Calculated properties

| Compound | Space group | Theory | Spin magnetic moment of Gd [μ_B] | Spin magnetic moment of Fe [μ_B] |
|---|---|---|---|---|
| GdFe3(BO3)4 | R32 | r²SCAN+D3 | 6.90 | 3.94 |